Simulation summary

DFT-r2SCAN predicts that BaCaAl [P6_3/mmc] has a magnetic moment of 0.00 μB/formula unit.

DFT-PBEsol predicts that Ti2Co6B [Fm-3m] (remark: doubtful: two programs disagree under PBEsol) has a total spin moment of 0.97 μB/formula unit.

r2SCAN+U gives CuMnF6 [P-1] a magnetic moment per formula unit of 0.00 μB.

r2SCAN+SOC predicts that K2CrCl2Br2 [I4/mmm] (remark: another spin order may be lower) has a total magnetic moment per formula unit of 4.00 μB.

DFT-HSE06 predicts that K2TaNbO6 [Cm] has a total magnetic moment of 0.00 μB/formula unit.

DFT-r2SCAN predicts that UFe2Si2 [I4/mmm] has a net moment of 1.53 μB/formula unit.

DFT-PBE predicts that ZrSb [Fm-3m] has a net moment per formula unit of 0.00 μB.

TASK predicts that Cr3FeB2 [Fmm2] (remark: doubtful) has a magnetic moment per formula unit of 1.11 μB.

DFT-r2SCAN gives CaCoIrP2 [I-4m2] a net magnetic moment of 0.00 μB per formula unit.

r2SCAN+rVV10 predicts that YGaSe2 [R-3m] has a net magnetic moment per f.u. of 0.00 Bohr magnetons.

r2SCAN+rVV10 gives PbPtSe [P2_13] a magnetic moment per formula unit of 0.00 μB.

DFT-r2SCAN predicts that CsVS3 [P-1] (remark: other calculations of this phase find no net moment) has a total spin moment of 1.0 μB/formula unit.

DFT-r2SCAN gives RuIr2Co [I4/mmm] a magnetic moment of 1.99 μB per formula unit.

r2SCAN+U gives Mn(OH)Cl [P6_3mc] a net magnetic moment of 0.00 μB per formula unit.

DFT-r2SCAN predicts that aluminum sulfide [C2/m] has a magnetic moment of 0.00 μB per formula unit.

DFT-r2SCAN predicts that TaRu2CrN4 [R3m] (remark: another spin order may be lower) has a M_tot of 3.00 μB per formula unit.

DFT-PBEsol gives Rh6FeIr [P-3m1] (remark: another spin order may be lower) a total magnetic moment of 4.03 μB/formula unit.

r2SCAN+D4 predicts that (NO2)BrF4 [C2/m] has a M_tot of 0.00 μB per formula unit.

DFT (LDA) predicts that Zr3FeO [Pm-3m] (remark: not the ground state) has a magnetic moment of 2.21 μB/formula unit.

DFT-r2SCAN predicts that Fe5Pt4Co [Pmmm] has a total magnetic moment of 18.50 μB per formula unit.

DFT (LDA) gives Ni9FeSn2 [Immm] (remark: another spin order may be lower) a net magnetic moment of 4.82 μB/formula unit.

PBEsol+SOC predicts that CsEuS2 [R-3m] has a magnetic moment of 5.97 μB/formula unit.

DFT-r2SCAN gives Mn3IrAl3Sn [P-6m2] (remark: another spin order may be lower) a total spin moment of 9.92 μB/formula unit.

r2SCAN+rVV10 gives In2GeI8 [C2/m] a total spin moment of 0.00 μB per formula unit.